DFT results

compound; space group; system; theory; remark; result
BaIr(PO₄)₂; C2/m, No. 12; -; r2SCAN; -; mean atomic volume 14 Å³ per atom
BiInSnO₆; P4₂nm, No. 102; -; r²SCAN shifted to the HSE06 gap; -; "refractive index n (λ → ∞) 2.17; optical permittivity ε_opt 4.69; n at 589 nm 2.41; optical anisotropy Δn in the long-wavelength limit 0.060; Δn at 589 nm 0.125; threshold energy for direct absorption of 1 per micrometer 2.03 eV"
Ga2GeSe; I-42d; Se on Ge's site; r²SCAN with HSE06 band edges; further charges may be stable; "trap level Et − Ev (2+/1+) 1.18 eV; trap depth Ec − Et (2+/1+) 0.02 eV; trap level Et − Ev (1+/0) 1.19 eV; trap depth Ec − Et (1+/0) 0.00 eV"
Ti₂NbPd; P4/mmm, No. 123; (103) face; r2SCAN; -; WF 4.0 eV